Computed values

According to PET-MAD-S 1.6 (machine-learned potential), Ru8Si3Ge9 (space group P1) has a cell volume of 298.6 Å³, a number of formula units Z of 1 and a volume per atom of 14.93 Å³.
At the Tersoff (force field) level, SiGe (space group Pm) shows a unit cell volume of 170.2 Å³ and a number of formula units Z of 4.